Calculated properties

compound  symmetry  method  cell volume V [Å³]  number of atoms in the cell
Ag2Rh5  I4/mmm  HSE06  204.4  14